Computed values

With r²SCAN, we obtain for the (104) surface of Ir4Ge5 in P-4c2 (ending in Ge over 2 Ge, from the bulk band edges) a surface electron affinity χ of 4.37 eV.
With r2SCAN+D3(BJ), we obtain for Re₄S₃Se₅ in P3m1, No. 156 (remark: doubtful: a missing or small moment may come from starting with too little spin, or none) an atomic volume of 19.4 Å³/atom.
With r²SCAN, we obtain for Y₂CuSn₄ in Amm2, No. 38 a real permittivity ε′ at 633 nm of 0.56 and an Im(ε) at 633 nm of 24.
With r2SCAN with HSE06 band edges, we obtain for a Sn dopant on a Bi site (Sn_{Bi}) in BiCuOSe (bismuth copper selenium oxide) in P4/nmm, No. 129 (growth conditions giving the lowest defect formation energy) a defect formation energy ΔHD,q (q = 0, EF = EV) of 1.70 eV and a defect formation energy ΔHD,q (q = -1, EF = EV) of 1.70 eV.
With r²SCAN, we obtain for NiIrIn2 in P4/mmm a first-neighbor distance r(Ni–In) of 2.71 Å and a first-neighbor distance r(Ir–In) of 2.80 Å.
Calculations on the ZrIr₂ (110) surface in Fd3̄m, No. 227 (a half layer of Ir termination above ZrIr) with r²SCAN yield a direction-averaged surface stress (tensile positive) of 1.9 N/m.
Calculations on a rhombohedral Sr₂NBr(0001)/triclinic Fe₃Al₂Si₃(001) stack with r2SCAN+rVV10 with HSE06 band edges yield a band offset VBM(Sr₂NBr) − VBM(Fe₃Al₂Si₃) of -0.998 eV and a band offset CBM(Sr₂NBr) − CBM(Fe₃Al₂Si₃) of 0.876 eV.
Calculations on CoPd₂ZrO₆ in P1, No. 1 with r2SCAN+U (remark: the magnetic order is undecided) yield a largest site-resolved magnetic moment of 2.62 μB, a spontaneous magnetization of 0.21 T, a magnitude of the spin polarisation P at the Fermi energy of 56 % and an E(lowest non-FM order) − E(FM) of 2 meV per magnetic atom.
With r²SCAN, we obtain for Ca₂AuGa₁₂ in P4/mmm, No. 123 a dip position in the reflection spectrum of 700 nm and a reflectivity at the dip of 59 %.
With r2SCAN + spin-orbit coupling, we obtain for Ba₂CaGa₂As₄ in C2/m, No. 12 (remark: The undoped crystal's own electrons and holes change the coefficient by 10 μV/K or more up to 10¹⁸ per cm³ at 300 K, up to 10²⁰ at 600 K and up to 10²⁰ at 900 K, and the second set's often at heavier doping and lower temperature too. Those values, of which some even have their sign reversed, hang on the gap, and on giving electrons and holes the same relaxation time. r2SCAN usually makes a gap too narrow. HSE06 gives these bands a gap of 0.52 eV) an intrinsic thermopower along the most conductive direction at 300 K of -420 μV/K, an intrinsic thermopower along the most conductive direction at 600 K of -265 μV/K, an intrinsic thermopower along the most conductive direction at 900 K of -208 μV/K, an intrinsic Seebeck coefficient along the second most conductive axis at 300 K of 304 μV/K, an intrinsic Seebeck coefficient along the second most conductive axis at 600 K of 289 μV/K and an intrinsic Seebeck coefficient along the second most conductive axis at 900 K of 279 μV/K.
With r2SCAN with HSE06 band edges, we obtain for H in an interstitial position (Hᵢ) in alpha-quartz-type boron arsenate a luminescence band width at 300 K for capture of a hole by the defect with charge -1 of 0.80 eV.
Calculations on C₂₂H₁₈Cr₂HgO₁₀ in P1̄, No. 2 with r2SCAN+rVV10 yield a formation energy relative to the convex hull of 313 meV atom⁻¹, an atomisation energy per atom of 5.06 eV per atom, a crystallographic density Dx of 2.23 g/cc and a DFT+SOC formation energy of -0.374 eV per atom.
Calculations on Co₆NiTa₂Sn₂ in P3m1, No. 156 with MACE-MPA-0 (machine-learned potential) yield a G_Hill of 31.31 GPa, an aggregate Young's modulus Y (VRH) of 88.88 GPa, a C11 of 246.0 GPa, a C12 of 194.6 GPa, a C13 of 119.0 GPa and a C33 of 292.8 GPa.
With r2SCAN with the RPA's correction, we obtain for a neutral O vacancy defect (Va_{O}) in tetragonal lanthanum orthovanadate in I4₁/amd, No. 141 a RPA-corrected oxygen vacancy formation energy of 5.44 eV.
Calculations on the Ca₃Ga₂O₆ (001) surface in I4/mmm, No. 139 (O termination above Ca) with r²SCAN yield a surface energy of 1.05 J m⁻².
Calculations on ScPd₅Ge in P4/mmm, No. 123 with r²SCAN yield a number of electrons in occupied 4p states per Ge atom of 2.8 and a mean energy of the filled germanium 4p states measured from the Fermi level of -3.93 eV.
Calculations on amorphous Hf78Si22 oxynitride with 50% N with r2SCAN+rVV10 (remark: a learned potential made the glass) yield a κ_min (Cahill-Pohl, 300 K) of 0.96 W/(m K), a Cahill minimum lattice thermal conductivity κ_min at high temperature of 1.1 W/(m K), a vL of 5.11 km/s and a transverse sound velocity vt of 2.69 km/s.
With r²SCAN, we obtain for HfNi₆Sb in P4/mmm, No. 123 a shear modulus G of 88.8 GPa, an elastic modulus of 231 GPa, a lateral contraction ratio ν of 0.30, a crystallographic density Dx of 10.8 g/cc, a K of 193 GPa and a universal anisotropy factor AU of 0.26.
With r2SCAN+rVV10, we obtain for C7H7ClN4 in P21/c an average QTAIM charge of C of 0.67 e, an average QTAIM charge of H of 0.19 e, an average QTAIM charge of N of -1.31 e and an average QTAIM charge of Cl of -0.79 e.
With r²SCAN, we obtain for VNi6Zn5 in Cmmm a real permittivity ε′ at 633 nm of -6.3 and an Im(ε) at 633 nm of 28.
Calculations on a tetragonal AlInAs₂(001) [zincblende (100)]/orthorhombic SrSnO₃(010) stack with r2SCAN+rVV10 with HSE06 band edges yield a band offset VBM(AlInAs₂) − VBM(SrSnO₃) of 2.33 eV and a band offset CBM(AlInAs₂) − CBM(SrSnO₃) of 0.151 eV.
Calculations on the (001) surface plane of MgNi₂O₃(O₂) in Cmcm, No. 63 (O termination above Ni) with r²SCAN yield a perpendicular relaxation of the outermost oxygen atoms away from the slab's central plane of -0.04 Å.
With r²SCAN, we obtain for Mg2Tc in P4/nmm an enthalpy of formation of 0.00 eV per atom.
Calculations on the 119Sn Mössbauer spectrum of MnNiRuSn in F-43m with r²SCAN yield a Sn Mössbauer isomer shift with respect to CaSnO₃ or SnO₂ of 1.25 mm/s and a quadrupole splitting (QS) at the Sn site of 0.00 mm/s.
Calculations on BeCu₂PbSe₄ in Ama2, No. 40 with SevenNet-l3i5 (machine-learned potential) yield an atomic volume of 23.1 Å³/atom.
With r²SCAN, we obtain for CaPtZn in Cmcm, No. 63 an atomic volume of 19.8 Å³/atom.
With r2SCAN+U, we obtain for Cs₂LiMoF₆ in Fm3̄m, No. 225 an electric field gradient (EFG) Vzz at cesium nuclei of 0.00 ×10²¹ V/m², an electric field gradient (EFG) Vzz at lithium nuclei of 0.00 ×10²¹ V/m², an electric field gradient (EFG) Vzz at molybdenum nuclei of 0.00 ×10²¹ V/m², an electric field gradient (EFG) Vzz at fluorine nuclei of 8.73 ×10²¹ V/m² and a quadrupole asymmetry parameter for fluorine of 0.00.
Calculations on AgCuMgSnTe₄ in I4̄, No. 82 with DFT-LDA (remark: doubtful: it includes the strain energy of another functional's geometry) yield an enthalpy of formation of -0.24 eV per atom.
With r²SCAN, we obtain for Nb₂Si in I4/mcm, No. 140 a reflectance (λ = 450 nm) of 55 %, a reflectance (λ = 550 nm) of 54 %, a reflectance (λ = 633 nm) of 56 % and a reflectance (λ = 650 nm) of 56 %.
Calculations on antiperovskite Mn3CuN in Pm-3m with r²SCAN yield a d ln M/d ln V of 0.58 and a K of 136 GPa.
With r²SCAN, we obtain for HfMo in Imma an average QTAIM charge of Hf of 0.99 e and an average QTAIM charge of Mo of -0.99 e.
Calculations on Tl₆PoO₁₂ in R3̄, No. 148 with HSE yield a calculated energy band gap of 0.34 eV.